Simulation summary

formula, space group, theory, result
In4SSeTe4, Pm, rVV10, unit cell volume 301.7 Å³; number of formula units Z 1
CsAg, Fm-3m, r²SCAN+rVV10, unit cell volume 413.4 Å³; number of atoms in the cell 8
Ca5Sb, P6_3/mmc, r²SCAN, unit cell volume 536.9 Å³; number of atoms in the cell 12
Rh4Pt5, I4/mmm, HSE06, unit cell volume 259.2 Å³; number of atoms in the cell 18
LiSr2AuO4, P4/mmm, GGA-PBEsol, unit cell volume 109.8 Å³; number of atoms in the cell 8; volume per atom 13.73 Å³
Rb(H2SeO3)(HSeO3), P212121, r²SCAN+rVV10, unit cell volume (48 atoms) 634.1 Å³
NaSr2Ni4Al2Si2, P4/mmm, r²SCAN, unit cell volume 221.9 Å³; number of atoms in the cell 11
Sc2CoGa2, C2/m, r²SCAN, unit cell volume (20 atoms) 347.8 Å³
Ca3TiCAs2, P-6m2, GGA-PBEsol, unit cell volume 155.9 Å³; number of atoms in the cell 7; volume per atom 22.27 Å³
Rb5Cd2As3, I4/mmm, PET-OMat-S (machine-learned potential), unit cell volume (20 atoms) 696.2 Å³
BiMnRhSe4, Pnma, r²SCAN+rVV10, unit cell volume (Z = 4) 615.2 Å³
Heusler TiCo2Mn, -, SevenNet-0 (machine-learned potential), unit cell volume (16 atoms) 200.6 Å³